Within HSE06 + spin-orbit coupling, conduction electrons in Mg2ScO5B (space group #55) is found to have a highest power factor over relaxation time (300 K) of 12 ×10¹⁰ W/(m K² s), a highest power factor over relaxation time (600 K) of 30 ×10¹⁰ W/(m K² s) and a highest power factor over relaxation time (900 K) of 45 ×10¹⁰ W/(m K² s). Within PBEsol, PtMg2H4 (space group #69) (remark: doubtful: it relaxed to a cell whose proportions differ from the given one's by over 8%) is found to have a density of states within about 0.4 eV of the Fermi level of 0.101 states/eV per atom. NbC(100) grown on Au(100), coincidence cell 3 was studied in r²SCAN+rVV10, where its work of separation equals 1.85 J/m², its shortest distance across equals 2.33 Å and its contact potential equals -1.48 eV. ThMn2B2 (space group I4/mmm) was studied in r2SCAN, where its energy of formation equals -0.30 eV/atom. Li2HgSiSSe3 (space group Cm) was studied in TPSS (remark: doubtful: it includes the strain energy of another functional's geometry), where its energy of formation equals -0.79 eV/atom. Ga2CuAgSe2Te2 (space group #5) was studied in PBEsol, where its energy of formation equals -0.31 eV/atom. Within r²SCAN+rVV10, F-43m ZnSe(110) on Fm-3m K2O(110), fit 3 is found to have a work of separation of 0.869 J/m², a shortest distance across of 1.84 Å and an interface dipole of 2.67 eV. In incorporated on the Cd sublattice in CdCu2SiSeS3 (space group #8) was studied in r²SCAN with HSE06 band edges, where its zero phonon line (hole capture at charge 0) equals 1.65 eV, its relaxation energy (hole capture at charge 0) equals 0.42 eV, its mean phonon energy (hole capture at charge 0) equals 31 meV, its lower bound on the Huang Rhys factor (hole capture at charge 0) equals 13.4, its classical barrier to nonradiative capture (hole capture at charge 0) equals 0.90 eV and its emission peak if radiative (hole capture at charge 0) equals 1.23 eV. Within r²SCAN + spin-orbit coupling, conduction electrons in HgAg2SiS4 (space group #121) (remark: The undoped crystal's own electrons and holes change the coefficient by 10 μV/K or more up to 10¹⁸ per cm³ at 900 K, and the second set's often at heavier doping and lower temperature too. Those values hang on the gap, and on giving electrons and holes the same relaxation time. r2SCAN usually makes a gap too narrow. HSE06 gives these bands a gap of 1.53 eV) is found to have a Seebeck coefficient at 600 K (doping 1e+18 per cm³) of -383 μV/K, a Seebeck coefficient at 600 K (doping 1e+19 per cm³) of -196 μV/K and a Seebeck coefficient at 600 K (doping 1e+20 per cm³) of -73 μV/K. BaTiV2O8 (space group C2/m) was studied in r2SCAN, where its volume equals 15.3 Å³/atom. Cr2MnRbO8 (space group #2) was studied in r²SCAN+U shifted to the HSE06 gap, where its refractive index at 589 nm (at 32° from c) equals 2.12, its refractive index at 589 nm (at 28° from a) equals 2.16 and its refractive index at 589 nm (nearly perpendicular to the ac plane) equals 2.28. Within r²SCAN+rVV10 with HSE06 band edges, Mo incorporated on the vanadium sublattice in alpha-vanadium pentoxide (remark: further charges may be stable) is found to have an emission width at 300 K (hole capture at charge 0) of 0.50 eV. Hf2MnSi2 (space group C2/m) was studied in r2SCAN, where its bulk modulus equals 140 GPa. Al3ZnCa (space group #107) was studied in r2SCAN, where its mean Bader charge (Ca) equals 1.37 e, its mean Bader charge (Zn) equals -1.80 e and its mean Bader charge (Al) equals 0.14 e. Se incorporated on the Si sublattice in thortveitite-type lutetium pyrosilicate (1 out of 6) was studied in LDA (remark: doubtful: it includes the strain energy of another functional's geometry), where its substitution energy equals 7.60 eV. The (0 0 1) facet of Ga4Ca (space group #12) (terminated by a half layer of Ca over Ga) was studied in r2SCAN, where its tensile surface stress averaged over directions equals 2.1 N/m. ordered Ba0.5Sr0.5Sn2 (space group #216) was studied in r2SCAN, where its plasmonic quality −ε1/ε2 at 633 nm equals 1.1, its sunlight absorbed by an opaque piece equals 26 %, its daylight through a 10 nm film equals 35 % and its mean interband ε2 from 800 to 2500 nm equals 103. Within r2SCAN, NbTi3N (space group #12) is found to have a field gradient Vzz (Nb) of -12.0 ×10²¹ V/m², a field gradient's asymmetry (Nb) of 0.18, a quadrupole coupling size (Nb) of 92.5 MHz, a highest NQR line (Nb) of 15.4 MHz, a field gradient Vzz (N) of 1.36 ×10²¹ V/m² and a field gradient's asymmetry (N) of 0.98. Within r²SCAN+rVV10, a configurationally random alloy of HgTeS (88.6% S) (space group #216) is found to have a mean nearest neighbour distances (Hg–Te) of 2.79 Å and a mean nearest neighbour distances (Hg–S) of 2.56 Å. Within HISS, TaIrGe (space group P4/nmm) is found to have a density of states within about 0.4 eV of the Fermi level of 0.194 states/eV per atom. Within LDA, niobium oxide arsenate (space group #2) (compare: structure) is found to have a volume in LDA of 10.27 Å³ per atom and a formation energy in LDA of -2.197 eV per atom. Within r²SCAN+rVV10 with HSE06 band edges, GaO2H(100)/Mg2Si(111) is found to have a valence offset (film less substrate) of -5.47 eV and a conduction offset (film less substrate) of -0.482 eV. Zn2RbCl5 (space group #5) was studied in HSE06+BSE, where its binding energy of the lowest direct exciton equals 1.112 eV, its energy of the lowest bright exciton equals 4.555 eV and its refractive index at 589 nm with excitons equals 1.795. The (201) surface of Y4AuTe3 (space group Cmmm) (ending in Y over Y2AuTe3) was studied in r²SCAN+rVV10, where its tensile surface stress averaged over directions equals 1.3 N/m.